Calculated properties

r²SCAN + spin-orbit coupling predicts that Pt3RuNi4 in C2/m, #12 has a magneto-crystalline anisotropy energy density K_MCA of 4.97 MJ/m³, a MCA energy of 0.64 meV per magnetic atom, a μ₀H_K of 18 T, a hardness parameter κ of 3.66, a theoretical maximum energy product of 93 kJ/m³ and a μ₀M_spin of 0.68 T.
rev-vdW-DF2 predicts that PtSnHfTe6 in P3m1, #156 has a calculated bandgap of 0.00 eV.
DFT (r2SCAN) predicts that RhMgNa2F8 in Cmmm, #65 has a magnetic moment per atom of 0.08 μB/atom.
DFT (r2SCAN) predicts that 62.1SiO2–14.9Y2O3–23MgO glass (mol%) (remark: a learned potential made the glass) has a total dielectric constant (electronic + ionic) of 8.216.
DFT (r2SCAN) predicts that Na6Zn(SO4)4·2H2O in P-1, #2 has a first-order pressure coefficient of the electronic gap of 111 meV/GPa, a calculated band gap volume deformation potential of -4.72 eV, a calculated hydrostatic deformation potential of the lowest direct gap (dE/d ln V) of -4.69 eV and a B of 42.5 GPa.
DFT (r2SCAN) gives Ga2BaSiS6 in P1, #1 a largest linear electro-optic coefficient of 4.47 pm/V, a (n³r)_max of 50.0 pm/V and a largest electro-optic n³r normalised to the permittivity along the field of 4.53 pm/V.
optB88-vdW gives Ir2Ti in Pnma, #62 an E_form of -0.77 eV atom⁻¹.
r²SCAN+rVV10 gives BiI3 in P-31m, #162 a B/G ratio of 1.81, a longitudinal speed of sound of 1.88 km/s, a transverse acoustic velocity of 1.06 km/s, a mean acoustic wave velocity of 1.18 km/s, a T_Debye of 100 K and a minimum lattice thermal conductivity of 0.18 W/mK.